First-principles data

formula & symmetry & method & ε1 at 633 nm & imaginary dielectric function ε2(633 nm) \\
\hline
In2NbTa3C2 & P3m1, no. 156 & r²SCAN & 8.5 & 15 \\
Au2AgSb & Pmc21 & r²SCAN & -17 & 18 \\
Sr4Ti3TaO12 & Im-3m & r²SCAN+U & 3.5 & 0.08 \\
CuCo8 & I4/mmm, no. 139 & r²SCAN & -9.9 & 19 \\
Ir3TaTi2 & Pmma, no. 51 & r²SCAN & 6.0 & 28 \\
Al2Pd2Sr & I4/mmm, no. 139 & r²SCAN & -17 & 8.3 \\
Pt3Co2Ti4 & P-3m1, no. 164 & r²SCAN & 11 & 23 \\
AlBaGe & P6_3/mmc, no. 194 & r²SCAN & 12 & 14 \\
Sn3RhY3Ge2 & P-62m, no. 189 & r²SCAN & -2.6 & 23 \\
Co5Mn3 & Cmmm, no. 65 & r²SCAN & -7.1 & 21 \\
CuPd6Ba2Si & C2/m, no. 12 & r²SCAN & 1.7 & 20 \\
ScMnPd2 & Fm-3m & r²SCAN & -1.2 & 5.1 \\
AlCu & Cm, no. 8 & r²SCAN & -12 & 43 \\
AgGa4Bi & C2/m & r²SCAN & -20 & 37 \\
Ag2Mg6La & P4/mmm, no. 123 & r²SCAN & -16 & 18 \\
OsSc3O & Cmcm, no. 63 & r²SCAN & 8.1 & 16 \\